DFT results

AlB2-type vanadium diboride (P6/mmm, hexagonal) | SevenNet-l3i5 (machine-learned potential) | conventional cell volume: 23.58 Å³ | number of formula units Z: 1
Ti4Si3GeSe4 (I-42m) | OFR2 | unit cell volume: 388.2 Å³ | number of formula units Z: 2
YPSe4 (P-1, triclinic) | r2SCAN+rVV10 | volume of the conventional unit cell (Z = 2): 323.6 Å³ | volume per atom: 26.97 Å³
PtSrSb (P-6m2, hexagonal) | PBEsol | volume of the unit cell: 78.35 Å³ | number of atoms in the cell: 3 | volume per atom: 26.12 Å³